Within DFT-HSE06, TiMo3 [Immm] (remark: doubtful: it includes the strain energy of another functional's geometry) is found to have a ΔEf of -0.12 eV atom⁻¹.

Within DFT-r2SCAN, monoclinic SrCa2Cd3Se6 [C2] is found to have an average volume per atom of 25.4 Å3/atom.

Within HSE06 + SOC, free carriers (electrons) in tetragonal Ag2GaBS4 [I-4] is found to have a S (300 K, doping 1e+18 cm⁻³) of -303 μV/K, a S (300 K, doping 1e+19 cm⁻³) of -128 μV/K and a S (300 K, doping 1e+20 cm⁻³) of -34 μV/K.

Within DFT-r2SCAN, rhombohedral Ba3Lu4O9 [R3] is found to have a magnetic moment of 0.00 Bohr magnetons per atom.